| Compound | Space group | Theory | Result |
|---|---|---|---|
| RbNaCdF<sub>6</sub> | P312, no. 149 | optPBE-vdW | conventional cell volume 174.8 Å³; number of atoms in the cell 9 |
| C6H4N4S | Pbcn | r2SCAN+rVV10 | unit cell volume 654.6 Å³; number of formula units Z 4 |
| PdPt3Ge4 | Pm | PET-OMAD-S (machine-learned potential) | unit cell volume (Z = 1) 128.5 Å³ |
| PdSeS | P2<sub>1</sub>/c, no. 14 | rev-vdW-DF2 | volume of the conventional unit cell 242.0 Å³; number of atoms in the cell 12 |
| Sc<sub>2</sub>SeTe | R-3m, no. 166 | LDA | cell volume V (hexagonal axes) 256.8 Å³; number of atoms in the cell 12 |
| Ca2Ni3O8 | C2/m | r2SCAN+U | unit cell volume 287.0 Å³; number of atoms in the cell 26 |
| Ti<sub>4</sub>Hf<sub>2</sub>CN | P-3m1, no. 164 | r²SCAN | conventional cell volume (8 atoms) 120.4 Å³; volume per atom 15.05 Å³ |
| Ba<sub>2</sub>GaSb<sub>2</sub> | Cmc2<sub>1</sub>, no. 36 | r²SCAN | unit cell volume (Z = 4) 773.7 Å³; volume per atom 38.69 Å³ |